Computed values

C12H12ClN3O5 (space group P-1, triclinic) was studied in HSE06 hybrid DFT, where its calculated band gap equals 2.80 eV. RhPdAgO4 (space group Imma, orthorhombic) was studied in r2SCAN meta-GGA, where its E_above_hull equals 43 meV per atom, its cohesive energy equals 4.01 eV/atom and its ρ equals 7.35 g/cm³. Within DFT (PBEsol), HgRhSiO5H(210) surface (space group Pnma, orthorhombic) (remark: may be polar) is found to have a surface energy per unit area of 0.96 J/m2. ZnCdMg2Te3Se (space group Pmm2, orthorhombic) was studied in DFT-LDA, where its formation energy equals -0.61 eV/atom. Within r2SCAN+rVV10, Ba5H4S2 (space group R-3m, rhombohedral) is found to have a formation energy of -1.20 eV/atom. HfV3Ga2C2 (space group P3m1) was studied in r2SCAN meta-GGA, where its ρ equals 7.989 g/cm³, its mean nearest-neighbour (NN) spacing equals 2.225 angstrom, its cell length a equals 3.010 angstrom, its c lattice constant equals 13.11 angstrom and its average nearest-neighbor distance at the 12-coordinate Ga site equals 2.882 angstrom. Within r2SCAN meta-GGA, a substitutional P impurity adjacent to a substitutional Mg impurity in C (carbon) (space group Fd-3m, cubic) is found to have a ΔE relative to the closest pair (lowest found, q = -1, d = 2.52 Å) of -0.98 eV, a ΔE relative to the closest pair (lowest found, q = -1, d = 2.95 Å) of -0.39 eV and a ΔE relative to the closest pair (lowest found, q = -1, d = 3.56 Å) of -0.02 eV. La2TiVO6 (space group P21/c) was studied in r2SCAN+U, where its volume equals 12.4 A^3/atom. CaZn7O8 (space group P3m1) was studied in HSE06 hybrid DFT, where its volume equals 12.5 A^3/atom. Within r2SCAN+rVV10, Ca8SbAs5 (space group I-4, tetragonal) is found to have a 5s-projected electron count per Sb site in the occupied bands of 1.8, an occupied Sb 5s band centre relative to E_F of -8.38 eV, a 5p-projected electron count per Sb site in the occupied bands of 4.6, an occupied Sb 5p band centre relative to E_F of -1.38 eV, a 4s-projected electron count per As site in the occupied bands of 1.8 and an occupied As 4s band centre relative to E_F of -9.42 eV. MoPd2Zn (space group P4/mmm) was studied in r2SCAN meta-GGA, where its molybdenum electric field gradient (V_zz) equals -3.34 ×10²¹ V/m², its EFG asymmetry parameter η at the Mo site equals 0.00, its magnitude of e²qQ/h at the Mo site equals 1.77 MHz, its highest ν_NQR(Mo) equals 0.532 MHz, its palladium electric field gradient (V_zz) equals 3.20 ×10²¹ V/m² and its EFG asymmetry parameter η at the Pd site equals 0.00. Within DFT-LDA, ZnIr2Ge (space group Fm-3m) is found to have a Hill-averaged Poisson ratio of 0.394, a longitudinal wave velocity of the polycrystalline aggregate of 4.668 km s⁻¹, a polycrystalline transverse sound velocity of 1.952 km s⁻¹ and a Θ_D (elastic) of 276.6 K.